Simulation summary

Formula, Space group, Theory, Result
F5PdRb3, P4/mbm, r2SCAN shifted to the HSE06 gap, ordinary index no at 589 nm (E ⊥ c) 1.52; refractive index along the c axis at 589 nm 1.54
GeO7Y3, C2221, r2SCAN shifted to the HSE06 gap, real part of the refractive index for E ∥ a at 589 nm 2.25; RI at 589 nm (along b) 3.25; refractive index along the c axis at 589 nm 2.26
C2H6Cl4STe, P21/c, r2SCAN+rVV10 shifted to the HSE06 gap, index of refraction at 589 nm almost perpendicular to the ab-plane 2.11; RI at 589 nm (along b) 2.16; refractive index at 589 nm in a direction 8° from the a axis 2.26
CeMoNaO4, Imma, r2SCAN+U shifted to the HSE06 gap, real part of the refractive index for E ∥ a at 589 nm 2.34; RI at 589 nm (along b) 2.55; refractive index along the c axis at 589 nm 2.64
BiFr4K2Sb, P-6m2, r2SCAN+rVV10 shifted to the HSE06 gap, ordinary index no at 589 nm (E ⊥ c) 1.19; refractive index along the c axis at 589 nm 2.05
Po4Ra3Sr, Cmmm, r2SCAN+rVV10 shifted to the HSE06 gap, real part of the refractive index for E ∥ a at 589 nm 2.79; RI at 589 nm (along b) 2.79; refractive index along the c axis at 589 nm 2.78
CuTaS3, Pnma, r2SCAN shifted to the HSE06 gap, real part of the refractive index for E ∥ a at 589 nm 2.71; RI at 589 nm (along b) 3.21; refractive index along the c axis at 589 nm 3.29
CuF6Ru, P-1, r2SCAN shifted to the HSE06 gap, refractive index at 589 nm nearly normal to the ac plane 2.09; refractive index at 589 nm in a direction 34° from the a axis 2.23; 589 nm refractive index for polarization 34° off the c-axis 2.58
Cl4F2K2Mn, C2/m, r2SCAN+U shifted to the HSE06 gap, "refractive index (589 nm, nearly ⊥ bc plane) 1.67; 589 nm refractive index for polarization 7° off the c-axis 2.09; RI at 589 nm (along b) 2.11"
Al2Ge2O7, P21/c, r2SCAN shifted to the HSE06 gap, 589 nm refractive index for polarization 25° off the c-axis 1.69; RI at 589 nm (along b) 1.71; refractive index at 589 nm in a direction 11° from the a axis 1.73
RbTlCaCl6, P312, r2SCAN+rVV10 shifted to the HSE06 gap, ordinary index no at 589 nm (E ⊥ c) 1.77; refractive index along the c axis at 589 nm 1.74
C5H4O3, P21/c, r2SCAN+rVV10 shifted to the HSE06 gap, 589 nm refractive index for polarization 40° off the c-axis 1.48; refractive index at 589 nm in a direction 38° from the a axis 1.86; RI at 589 nm (along b) 1.88
BeCl6GeNa2, R3, r2SCAN+rVV10 shifted to the HSE06 gap, ordinary index no at 589 nm (E ⊥ c) 1.80; refractive index along the c axis at 589 nm 1.74
C8H12Cl2N6O4, C2/c, r2SCAN+rVV10 shifted to the HSE06 gap, RI at 589 nm (along b) 1.87; refractive index along the c axis at 589 nm 1.88; index of refraction for 589 nm light polarized perpendicular to the bc-plane 2.24
MoO6PTl, Fddd, r2SCAN shifted to the HSE06 gap, real part of the refractive index for E ∥ a at 589 nm 2.00; RI at 589 nm (along b) 2.00; refractive index along the c axis at 589 nm 2.13
FSbSrZn, P4/nmm, r2SCAN shifted to the HSE06 gap, ordinary index no at 589 nm (E ⊥ c) 3.54; refractive index along the c axis at 589 nm 2.96